ScMoOs2B2 in P-62m by r2SCAN meta-GGA => net magnetic moment 0.00 μB/formula unit
Ni8Cd in I4/mmm by DFT-LDA (remark: another spin order may be lower) => net magnetic moment 3.52 μB per formula unit
Nb2MoSe4S2 in R3m by r²SCAN+rVV10 => magnetic moment per formula unit 0.00 μB
Y2Si2O7 in Fd-3m by r2SCAN meta-GGA => net magnetic moment 0.00 μB per formula unit
Ti2VMn2C2 in I4/mmm by r2SCAN meta-GGA => total magnetic moment 0.00 μB/formula unit
Rh2O3 in R-3c by r²SCAN+rVV10 => net magnetic moment 0.00 μB per formula unit
Cs4Mn2F11 in I4mm by r²SCAN+U (remark: the magnetic order is undecided) => net magnetic moment 7.00 μB/formula unit
cubic LaOF in F-43m by HSE06 hybrid DFT => magnetic moment per formula unit 0.00 μB
La4N3H in R-3m by r2SCAN meta-GGA (remark: the magnetic order is undecided) => net moment 0.00 μB/formula unit
CsCuGaAt5 in P3 by r²SCAN+rVV10 => total magnetic moment per formula unit 0.00 μB
Y3Ni6Sn5 in Immm by r2SCAN meta-GGA => total magnetic moment per formula unit 0.00 μB
Ni3Pd in Pmmn by DFT (PBE) (remark: another spin order may be lower) => total magnetic moment 2.34 μB per formula unit
Na5WSbS8 in I-4 by r2SCAN meta-GGA => total spin moment 0.00 μB/formula unit
MnCo5 in P4/mmm by DFT (PBEsol) (remark: doubtful) => total magnetic moment per formula unit 5.50 μB
Ag2HgO2 in C2/m by r²SCAN+rVV10 => total spin moment 0.00 μB/formula unit
GaMoO4 in I41md by r²SCAN+U => net moment 0.00 μB/formula unit
ScIrSb in F-43m by r2SCAN meta-GGA => total magnetic moment per formula unit 0.00 μB
TiCu3 in Pm-3m by WC => magnetic moment 0.99 μB per formula unit
Cu2BeSiS4 in I-4 by HSE06 hybrid DFT => magnetic moment 0.00 μB per formula unit
CaO6 in Ccce by r2SCAN meta-GGA => magnetic moment 0.00 μB per formula unit
MnFe3Pt in Fmm2 by DFT (PBEsol) (remark: doubtful: the cells may differ in a second way, such as a distortion that only some of them made, so their differences needn't come from the stated change; another spin order may be lower) => total spin moment per formula unit 10.74 μB
Cr2H(NH2)5 in Pm by r²SCAN+rVV10 => net moment per formula unit 0.00 μB
Ca2SbVO6 in P21/c by DFT (PBE) (remark: another spin order may be lower) => total spin moment 1.62 μB per formula unit
Li4CaSn4Te7 in P3m1 by r²SCAN+rVV10 => net magnetic moment 0.00 μB per formula unit